DFT results

crystal	symmetry	method	result
HfPdAu2	No. 59	DFT-r2SCAN	volume of the conventional unit cell 137.9 Å³; number of formula units Z 2
K2EuSiSe5	P21/c	revPBE+D3	volume of the conventional unit cell 978.5 Å³; number of atoms in the cell 36
Pb2SeS3	No. 42	BEEF-vdW	volume of the conventional unit cell 618.2 Å³; number of atoms in the cell 24; volume per atom 25.76 Å³
Sr3SnSe4	Cmmm	PET-OMAD-S (machine-learned potential)	volume of the conventional unit cell 465.3 Å³; number of atoms in the cell 16; volume per atom 29.08 Å³
iron diboride	No. 62	DFT-PBEsol	volume of the conventional unit cell (Z = 4) 85.17 Å³; volume per atom 7.097 Å³
In3AlAs2Sb2	No. 35	PBEsol+D3(BJ)	volume of the conventional unit cell (16 atoms) 462.9 Å³
Ti3WN4	No. 221	DFT-r2SCAN	volume of the conventional unit cell 76.96 Å³; number of formula units Z 1
H2InBr5	No. 1	rVV10	volume of the conventional unit cell (Z = 1) 222.3 Å³
Ga3AlP4	P-4m2	LAK	volume of the conventional unit cell 167.6 Å³; number of atoms in the cell 8
Cu2ScF7	No. 139	DFT-r2SCAN	volume of the conventional unit cell (40 atoms) 741.2 Å³
LiCuF4	No. 14	DFT-r2SCAN	volume of the conventional unit cell 132.0 Å³; number of formula units Z 2; volume per atom 11.00 Å³
Y2Si3	No. 44	DFT-r2SCAN	volume of the conventional unit cell 215.0 Å³; number of atoms in the cell 10; volume per atom 21.50 Å³